CaFe2O4-type NaRh2O4 was studied in r²SCAN, where its T_C equals 72 K, its magnetic ordering temperature in the mean-field approximation equals 147 K, its θ_CW equals 147 K and its magnon bandwidth equals 189 meV.
orthorhombic Ba2AgF6 (Cmce) was studied in r²SCAN, where its T_C equals 16 K, its magnetic ordering temperature in the mean-field approximation equals 50 K, its θ_CW equals 50 K and its magnon bandwidth equals 57 meV.
trigonal SrPtAsO6 (P312) was studied in r²SCAN, where its T_C equals 86 K, its magnetic ordering temperature in the mean-field approximation equals 178 K, its θ_CW equals 178 K and its magnon bandwidth equals 150 meV.
Within r2SCAN+U, monoclinic NaNiRuF6 (C2/m) is found to have a T_C of 28 K, a magnetic ordering temperature in the mean-field approximation of 48 K, a θ_CW of -29 K, a magnon bandwidth of 22 meV, a spin-wave stiffness coefficient of 101 meV Å² and an exchange stiffness parameter of 0.29 pJ/m.